DFT results

## Rb2PoBr6 in C2/m, no. 12, no spin
r²SCAN+rVV10 results
ΔHf: -1.3 eV per atom

## β-strontium cyanamide in R-3m, no. 166
HSE06 hybrid DFT results
ΔHf: -0.9 eV per atom
lab value: SrCN2 (phase not stated): formation enthalpy = -72.5 kcal/mol, or -0.786 eV/atom (298 K)

## SnPb3Si4C5Ge3 in Pm
DFT (PBEsol) results
ΔHf: 0.6 eV per atom

## Cs2Au2Se3 in C2/c, no. 15
DFT (PBE) results
ΔHf: -0.7 eV per atom

## BaCu2H in P3m1, no. 156
r2SCAN meta-GGA results
ΔHf: 0.0 eV per atom

## Na2Ca2Br3Cl3 in P1
r2SCAN meta-GGA results
ΔHf: -2.3 eV per atom

## Nb3Pt in Cm, no. 8
r2SCAN meta-GGA results
ΔHf: -0.4 eV per atom

## Pd2Te2SeS in P3m1, no. 156, P3m1 order with 38% unlike pairs
PBE+D3(BJ) results
ΔHf: -0.3 eV per atom